Simulation summary

Si substituting for Al (site 3 of 3) in In2Al5Sb7 (I-4m2) (1 in 10) was studied in DFT-PBEsol, where its substitution energy equals 1.4 eV.